{"formula": "BrLuO", "sg": "P4/nmm, no. 129", "xc": "vdW-DF3-opt2", "density [g/cm³]": 7.69, "energy above competing phases [meV/atom]": 20}
{"formula": "ArF4Fe", "sg": "P2_1/c, no. 14", "xc": "r2SCAN+U", "density [g/cm³]": 2.68}
{"formula": "FeHf2Tc", "sg": "Fm-3m, no. 225", "xc": "r²SCAN", "density [g/cm³]": 13.06, "cohesive energy [eV/atom]": 6.22, "states at Fermi level [per eV per atom]": 0.74}
{"formula": "BiF6Na", "sg": "R-3, no. 148", "xc": "GGA-PBE", "density [g/cm³]": 3.80, "energy above competing phases [meV/atom]": -152, "cohesive energy [eV/atom]": 3.49}
{"formula": "BaPd2Cd", "sg": "R-3m", "case": "no spin", "xc": "r²SCAN", "density [g/cm³]": 8.62, "cohesive energy [eV/atom]": 3.39, "states at Fermi level [per eV per atom]": 0.39}
{"formula": "BiNbO4", "sg": "C2/c, no. 15", "measured": "BiNbO4 (phase not stated): density 7.297 g/cm³ (from XRD lattice parameters)", "xc": "r2SCAN+D4", "density [g/cm³]": 7.75, "energy above competing phases [meV/atom]": 14}
{"formula": "K2PdTe", "sg": "Cmcm, no. 63", "xc": "r²SCAN", "density [g/cm³]": 4.14, "cohesive energy [eV/atom]": 2.84}
{"formula": "B3O6Y", "sg": "P1, no. 1", "xc": "r²SCAN", "density [g/cm³]": 4.31, "cohesive energy [eV/atom]": 6.86}
{"formula": "H7NSi", "sg": "R3m, no. 160", "xc": "r2SCAN+rVV10", "density [g/cm³]": 0.90, "energy above competing phases [meV/atom]": 118, "cohesive energy [eV/atom]": 3.03}
{"formula": "B2Be3Ga2S9", "sg": "P1, no. 1", "xc": "r²SCAN", "density [g/cm³]": 2.99, "energy above competing phases [meV/atom]": 36, "cohesive energy [eV/atom]": 4.34}
{"formula": "TlTiS2", "sg": "R-3m", "xc": "r²SCAN", "density [g/cm³]": 6.10, "energy above competing phases [meV/atom]": 20, "cohesive energy [eV/atom]": 4.36, "states at Fermi level [per eV per atom]": 0.59}
{"formula": "GeMgO3", "sg": "Pmma, no. 51", "measured": "GeMgO3 (ilmenite, R-3): density 4.97 g/cm³", "xc": "r²SCAN", "density [g/cm³]": 4.20, "cohesive energy [eV/atom]": 5.09}
{"formula": "LiN3Zn4", "sg": "R-3m, no. 166", "xc": "r²SCAN", "density [g/cm³]": 5.33, "cohesive energy [eV/atom]": 2.84, "states at Fermi level [per eV per atom]": 0.005}
{"formula": "Mn4Rb2S5", "sg": "C2/m, no. 12", "xc": "GGA-PBE", "density [g/cm³]": 3.22, "energy above competing phases [meV/atom]": 20, "cohesive energy [eV/atom]": 3.83}
{"formula": "F2KNbO2", "sg": "P2_1/m, no. 11", "xc": "r2SCAN+rVV10", "density [g/cm³]": 3.48, "energy above competing phases [meV/atom]": 43, "cohesive energy [eV/atom]": 5.64}
{"formula": "NiV2Te2O10", "sg": "P-1", "xc": "r2SCAN+U", "density [g/cm³]": 5.35, "energy above competing phases [meV/atom]": -10}
{"formula": "CsCu3S4Ti", "sg": "P2_1/m, no. 11", "xc": "r2SCAN+rVV10", "density [g/cm³]": 4.25, "energy above competing phases [meV/atom]": 3, "cohesive energy [eV/atom]": 4.37}
{"formula": "AgBiS2", "sg": "R-3m, no. 166", "measured": "AgBiS2 (matildite, P-3m1): density 6.9 g/cm³ (measured density)", "xc": "r2SCAN+D4", "density [g/cm³]": 7.22, "energy above competing phases [meV/atom]": 0}
{"formula": "Cs3Co4O8", "sg": "P-4", "xc": "r2SCAN+U", "density [g/cm³]": 4.47}
{"formula": "Ni2SiTh", "sg": "Cmcm, no. 63", "xc": "r²SCAN", "density [g/cm³]": 9.43, "energy above competing phases [meV/atom]": 28, "cohesive energy [eV/atom]": 5.67, "states at Fermi level [per eV per atom]": 0.77}
{"formula": "F4InNa", "sg": "I4_1/amd, no. 141", "xc": "r²SCAN", "density [g/cm³]": 4.95, "energy above competing phases [meV/atom]": 6, "cohesive energy [eV/atom]": 4.05}
{"formula": "PdGe2Te4", "sg": "R-3m", "xc": "r²SCAN", "density [g/cm³]": 6.68, "cohesive energy [eV/atom]": 3.15, "states at Fermi level [per eV per atom]": 0.51}
{"formula": "BBa2SbSe5", "sg": "Cm, no. 8", "xc": "r2SCAN+rVV10", "density [g/cm³]": 4.79, "energy above competing phases [meV/atom]": 59, "cohesive energy [eV/atom]": 4.20}
{"formula": "CaNNi", "sg": "P4_2/mmc, no. 131", "xc": "GGA-PBE", "density [g/cm³]": 4.19, "energy above competing phases [meV/atom]": -89, "cohesive energy [eV/atom]": 4.65, "states at Fermi level [per eV per atom]": 0.47}
{"formula": "U2Os2C", "sg": "P4/mmm", "case": "no spin", "xc": "r²SCAN", "density [g/cm³]": 17.41, "cohesive energy [eV/atom]": 7.03, "states at Fermi level [per eV per atom]": 1.588}
{"formula": "MgO6Ra2Re", "sg": "Fm-3m, no. 225", "xc": "r²SCAN", "density [g/cm³]": 9.09, "energy above competing phases [meV/atom]": -14, "cohesive energy [eV/atom]": 5.53, "states at Fermi level [per eV per atom]": 0.37}
{"formula": "BeBi2K4", "sg": "R-3m, no. 166", "xc": "r2SCAN+rVV10", "density [g/cm³]": 3.34, "energy above competing phases [meV/atom]": 42, "cohesive energy [eV/atom]": 2.19}
{"formula": "CrLiS", "sg": "F-43m, no. 216", "xc": "r²SCAN", "density [g/cm³]": 3.15, "energy above competing phases [meV/atom]": 316, "cohesive energy [eV/atom]": 3.44}
{"formula": "Na2Ni3O6", "sg": "C2/m, no. 12", "xc": "r²SCAN", "density [g/cm³]": 4.62, "energy above competing phases [meV/atom]": -6, "cohesive energy [eV/atom]": 4.33}
{"formula": "BrClNi", "sg": "Pmn2_1, no. 31", "xc": "r²SCAN", "density [g/cm³]": 4.63, "energy above competing phases [meV/atom]": 91, "cohesive energy [eV/atom]": 3.23}
{"formula": "VSiF6", "sg": "Fm-3m", "xc": "r2SCAN+U", "density [g/cm³]": 3.00}
{"formula": "CsRbO", "sg": "F-43m", "xc": "r²SCAN", "density [g/cm³]": 3.86, "energy above competing phases [meV/atom]": 29, "cohesive energy [eV/atom]": 2.48}